Q: What does the Boltzmann equation for a metal (on r²SCAN's electron-phonon coupling, with PBEsol's spin-orbit correction) give for ZrHf<sub>2</sub>ScC<sub>4</sub> (space group R-3m) (spin-orbit: if heavy)?
A: The intrinsic (phonon-limited) resistivity ρ at 300 K is 11.39 uOhm cm, the phonon-limited resistivity at 300 K along the most conductive direction (r2SCAN, with any spin-orbit correction) is 10.03 uOhm cm, the maximum-to-minimum directional resistivity ratio from r2SCAN with any spin-orbit coupling correction is 1.56, the electronic mean free path ℓ at T = 300 K from r²SCAN, with any spin–orbit coupling correction included is 14.3 nm, the Drude relaxation time at 300 K (r2SCAN, with any spin-orbit correction) is 22.3 fs and the ρ(300 K) for 8 nm × 8 nm wire (r2SCAN, SOC-corrected where applicable) is 27.0 uOhm cm.